DFT results

We ran r²SCAN+D4 on Nb2Sb3S4 (P-1) and found that its unit cell volume is 858.6 Å³ and its number of formula units Z is 4.
We ran r²SCAN+D4 on the gallium vanadium oxide Ga₄V₂O₁₁ (R32, rhombohedral) and found that its cell volume V (hexagonal axes) is 581.9 Å³ and its number of formula units Z is 3.
We ran r²SCAN+rVV10 on barite-type SrSO₄ and found that its cell volume (Z = 4) is 302.2 Å³.
When TiPtAu intermetallic (P4/nmm, tetragonal) is calculated with AM05, the unit cell volume is 94.54 Å³ and the number of formula units Z is 2.
When HfTi2N3 (Immm) is calculated with DFT (r2SCAN), the unit cell volume (12 atoms) is 123.4 Å³ and the volume per atom is 10.28 Å³.
When Re3Se4Cl (P-1) is calculated with PET-MAD-S 1.6+D3(BJ) (machine-learned potential), the unit-cell volume (Z = 2) is 354.2 Å³ and the volume per atom is 22.14 Å³.
We ran r²SCAN+D3(BJ)-ATM+SOC on Sn4S5Se3 (Pm) and found that its volume of the unit cell is 294.5 Å³ and its number of formula units Z is 1.
We ran HSE06+D3(BJ) on Al₃BN₂Sb₂ (Pm, monoclinic) and found that its volume of the conventional unit cell (8 atoms) is 121.7 Å³.
When hexagonal VB₂ is calculated with DFT-PBEsol, the conventional cell volume (3 atoms) is 22.98 Å³ and the volume per atom is 7.660 Å³.
When BaZn₃Al₂ intermetallic (Cmcm, orthorhombic) is calculated with DFT (r2SCAN), the unit cell volume (24 atoms) is 491.8 Å³.
We ran r²SCAN+U on the silver nickel manganese oxide Ag₂NiMnO₄ (P2/c, monoclinic) and found that its volume of the conventional unit cell (Z = 2) is 188.5 Å³.
We ran DFT (r2SCAN) on Ca₅Al₉ intermetallic (R3̄m, rhombohedral) and found that its conventional cell volume (hexagonal axes) is 945.4 Å³ and its number of atoms in the cell is 42.